DFT results

When rhombohedral NiMoF₆ in R3̄ is calculated with r²SCAN+U, the unit-cell volume (hexagonal axes, Z = 3) is 309.6 Å³.
We ran PET-MAD-S 1.6 (machine-learned potential) on Ge3Si in Imm2 and found that its unit-cell volume is 354.3 Å³ and its number of atoms in the cell is 16.
When anti-CdI2-type Ti₂O is calculated with GGA-PBEsol, the unit cell volume is 35.72 Å³ and the number of atoms in the cell is 3.
When C5H4OS2 in P21 is calculated with r²SCAN+D4, the conventional cell volume (24 atoms) is 303.1 Å³.
When La2H2Te2SeS in Pm is calculated with WC, the unit cell volume is 205.3 Å³ and the number of formula units Z is 1.
We ran r²SCAN+U on triclinic Li₁₆Cu₈V₇O₂₈(PO₄) in P1 and found that its cell volume V is 687.4 Å³, its number of atoms in the cell is 64 and its volume per atom is 10.74 Å³.
When hexagonal ZrPdAl in P6₃/mmc is calculated with PET-OMat-S (machine-learned potential), the unit cell volume is 107.4 Å³ and the number of atoms in the cell is 6.
We ran LDA on Ni2GeSi in Pmn21 and found that its unit cell volume is 97.74 Å³, its number of formula units Z is 2 and its volume per atom is 12.22 Å³.
We ran r²SCAN on hexagonal LaIr₂Zn₃ in P6/mmm and found that its cell volume V (Z = 3) is 318.6 Å³.
We ran MS2 on tetragonal Y₂AgGa in P4/mmm and found that its unit cell volume (Z = 1) is 92.13 Å³.
When orthorhombic Ga₂Al₂N₃P in Pmm2 is calculated with GGA-PBEsol, the cell volume is 102.3 Å³ and the number of formula units Z is 1.
When trigonal BaAgRhF₆ in P312 is calculated with r²SCAN, the unit cell volume (9 atoms) is 157.5 Å³.
We ran MACE-MPA-0 (machine-learned potential) on AlBSb2 in P-4m2 and found that its conventional cell volume (Z = 1) is 95.06 Å³.
We ran r²SCAN on monoclinic Ag₈Al₃Ga in Cm and found that its volume of the unit cell is 397.4 Å³ and its number of formula units Z is 2.
When rhombohedral In₂O₃ is calculated with SevenNet-l3i5 (machine-learned potential), the conventional cell volume (hexagonal axes) is 398.2 Å³ and the number of atoms in the cell is 30.
When monoclinic ordered Zr₀.₂₅Ti₀.₇₅Si₀.₅Ge₀.₅ in Pm is calculated with SevenNet-0 (machine-learned potential), the unit cell volume is 130.3 Å³, the number of atoms in the cell is 8 and the volume per atom is 16.29 Å³.
When Co6VO8 in R-3m is calculated with PBE+U, the conventional cell volume (hexagonal axes, 45 atoms) is 468.0 Å³ and the volume per atom is 10.40 Å³.
When spinel LiTi₂O₄ is calculated with BEEF-vdW, the cell volume is 605.9 Å³ and the number of formula units Z is 8.
When cubic Li₂AuGa in F4̄3m is calculated with optB88-vdW, the conventional cell volume is 242.6 Å³ and the number of atoms in the cell is 16.
When orthorhombic TiSiTe₂ in Pmm2 is calculated with rev-vdW-DF2, the unit cell volume (4 atoms) is 99.84 Å³.
We ran r²SCAN on orthorhombic Hf₂Ir₂Al in Immm and found that its cell volume (10 atoms) is 177.2 Å³ and its volume per atom is 17.72 Å³.
We ran r²SCAN+rVV10 on triclinic HgThMoSe₆ in P1 and found that its unit cell volume (72 atoms) is 1945 Å³.
When tetragonal TiTa₃ in P4/mmm is calculated with EAM (force field), the unit-cell volume is 71.64 Å³ and the number of atoms in the cell is 4.
When Pt7Sn3 in C2/m is calculated with r²SCAN+SOC, the volume of the conventional unit cell is 338.1 Å³ and the number of formula units Z is 2.
When cubic PdSe₂ is calculated with PET-MAD-S 1.6 (machine-learned potential), the unit cell volume (Z = 4) is 245.8 Å³.
We ran r²SCAN on monoclinic MgZn₇Ge₄O₁₆ in P2 and found that its unit cell volume is 289.8 Å³ and its number of formula units Z is 1.
When cubic ZrMn in Fd3̄m is calculated with r²SCAN, the unit cell volume (Z = 48) is 1784 Å³.
When hexagonal GeSiC₂ in P6̄m2 is calculated with MACE-MPA-0+D3(BJ) (machine-learned potential) (remark: doubtful: it relaxed to a cell whose proportions differ from the given one's by over 8%), the unit-cell volume is 61.46 Å³ and the number of formula units Z is 1.
We ran r²SCAN+rVV10 on Hf4S7Cl in P3m1 and found that its cell volume V is 266.3 Å³ and its number of formula units Z is 1.
We ran HSE03 on Fe2CoB2 in P2/m (remark: doubtful: the cell isn't fully relaxed) and found that its conventional cell volume is 45.72 Å³, its number of atoms in the cell is 5 and its volume per atom is 9.143 Å³.
When trigonal Cd₂Mg₄S₃Se₃ in P3m1 is calculated with GGA-PBEsol, the unit cell volume is 299.6 Å³ and the number of formula units Z is 1.
We ran SevenNet-l3i5 (machine-learned potential) on rhombohedral SnGe₂C in R3m and found that its conventional cell volume (hexagonal axes, Z = 3) is 233.1 Å³.